First-principles data

Formula & Space group & Theory & Volume of the conventional unit cell [Å³] & Number of formula units Z & Volume per atom [Å³] \\
\hline
trigonal AuCuSnBi & P3m1 & PBEsol & 87.11 & 1 & 21.78 \\